First-principles data

CuTi2N3 (R-3m) by r²SCAN -> density 5.16 g/cm³, cohesive energy 5.86 eV/atom
Ti5ON4 (R-3m) by r²SCAN -> density 5.41 g/cm³, energy above competing phases 29 meV/atom, cohesive energy 6.63 eV/atom, states at Fermi level 0.48 per eV per atom
RbPdAuCl4 (C2/c) by r²SCAN -> density 4.44 g/cm³, energy above competing phases 29 meV/atom, cohesive energy 2.96 eV/atom
Na2LiF3 (C2/c) by GGA-PBEsol -> density 2.75 g/cm³